Computed values

Compound  Symmetry  Case  Functional  Remark  Result
cubic BN  -  vacancy–Mg complex (Va_B–Mg_B)  hybrid DFT (HSE06)  Mg_B–v_B(-4) may not be converged; Mg_B–v_B can rearrange into a lower defect  net spin moment at charge -4 0 μB
C2 Ge2 Si3 Sn1 (110)  Fmm2  4.9 Å thick  DFT (LDA)  -  conduction band minimum below the vacuum level 4.16 eV
C12H12B2F4N4O  P2_1  -  r2SCAN+rVV10  -  energy separation ΔE to the next valence band 0.00 eV
L21 TiCu2Al  -  +2% (110) biaxial strain  hybrid DFT (HSE06)  without LO-TO splitting  highest Γ-point phonon frequency 297 cm-1
O6 Rb1 Sc1 Ti2  C2/c  -  DFT (r2SCAN)  -  me* (DOS) 3.1 m0; effective density of states at the conduction band edge at 300 K 1.4e+20 cm⁻³; energy separation to the next conduction band 0.50 eV; hole effective mass mh* 5.0 m0; hole DOS effective mass 6.6 m0; valence band effective density of states Nv at 300 K 4.3e+20 cm⁻³
Gd3Pd3Cd2Sn  Amm2  -  PET-OMat-S (machine-learned potential)  -  enthalpy of formation -0.77 eV atom⁻¹
B2 Ga2 P3 Sb1  R3m  -  v2-sregTM  doubtful  electron effective mass 0.23 m0
C6H16Cu2N2O12  P-1  -  r2SCAN+rVV10  -  E(VB) − E(VB−1) in the spin channel of the valence-band maximum 0.01 eV
As4 Cd1 Ge2 Mg1  I-4  p-type transport  HSE06+SOC  -  maximum PF/τ at 300 K with a Seebeck coefficient of at least 100 μV/K in magnitude 6.8 ×10¹⁰ W/(m K² s); maximum PF/τ at 600 K with a Seebeck coefficient of at least 100 μV/K in magnitude 26 ×10¹⁰ W/(m K² s)
Ni1 Pd6 Ta1  I4/mmm  -  DFT (r2SCAN)  -  minimum Ni–Pd interatomic distance 2.66 Å; minimum Ta–Pd interatomic distance 2.66 Å; Pd–Pd nearest-neighbor distance 2.75 Å
Ca1 F1 Sb1 Te2  P4/nmm  -  r2SCAN+rVV10  -  D_calc 5.43 g/cc
C17H16ClNO2  P-1  -  r2SCAN+rVV10  -  Cl quadrupolar coupling constant CQ (absolute value) 69.0 MHz; highest NQR transition frequency for Cl 34.6 MHz